When Li9Ge4 (lithium germanide) (P63/mmc) is calculated with PW91, the unit cell volume (Z = 2) is 412.6 Å³.